## ZnGePAs (R3m)
HSE06 hybrid DFT results
volume of the unit cell (hexagonal axes, Z = 3): 259.9 Å³